According to r2SCAN+rVV10 with HSE06 band edges, the Ca2N–monolayer MoSi2N4 interface (remark: this method failed a lab check: a barrier's change between two contacts, against spectra) has an electron barrier of -0.185 eV and a hole barrier of 2.56 eV.

According to r2SCAN+rVV10 with HSE06 band edges, Pt3Si(110) [C2/m] on La2SiO5(010) [P21/c] (remark: this method failed a lab check: a barrier's change between two metals on one substrate) has an electron barrier of 3.24 eV and a hole barrier of 3.00 eV.

According to r2SCAN with HSE06 band edges, La2Ni3 in contact with H-terminated diamond(100) (remark: this method failed its lab check) has an electron barrier of 3.09 eV and a hole barrier of 2.21 eV.

According to r2SCAN with HSE06 band edges, NbAu2 in contact with AlGaSb2(110) (remark: this method failed its lab check) has an electron barrier of 0.53 eV and a hole barrier of 0.32 eV.